Calculated properties

PET-OMat-S (machine-learned potential) predicts that CaN2 [No. 139] has a cell volume V (6 atoms) of 78.03 Å³ and a volume per atom of 13.00 Å³.
PET-OMat-S (machine-learned potential) predicts that Cd2SeTe [No. 156] has a cell volume V of 132.2 Å³ and a number of formula units Z of 1.
PET-MAD-S 1.6 (machine-learned potential) gives SnTiC2 [No. 115] a cell volume V of 58.52 Å³, a number of atoms in the cell of 4 and a volume per atom of 14.63 Å³.
DFT-r2SCAN predicts that MoNbAs3 [No. 8] has a cell volume V of 364.8 Å³ and a number of formula units Z of 4.
DFT-PBEsol gives Zn5Li7Ge3 [No. 215] a cell volume V of 217.9 Å³ and a number of formula units Z of 1.
HISS predicts that PbIn5Cu4Ti6 [No. 38] has a cell volume V of 552.6 Å³ and a number of atoms in the cell of 32.
DFT-r2SCAN gives AlGaP2 [No. 12] a cell volume V of 330.8 Å³, a number of atoms in the cell of 16 and a volume per atom of 20.67 Å³.
r²SCANh gives ScHf11N16 [P2] a cell volume V (56 atoms) of 602.6 Å³.
SevenNet-l3i5 (machine-learned potential) predicts that Rh3SmB [No. 221] has a cell volume V (Z = 1) of 76.41 Å³.
GFN1-xTB (tight binding) gives Ge4PbC3 [No. 156] a cell volume V of 134.9 Å³ and a number of formula units Z of 1.
DFT-PBEsol gives Pb3HgSSe3 [Pm] a cell volume V (8 atoms) of 257.7 Å³.
DFT-HSE06 predicts that La2PSb [No. 123] has a cell volume V of 125.5 Å³ and a number of atoms in the cell of 4.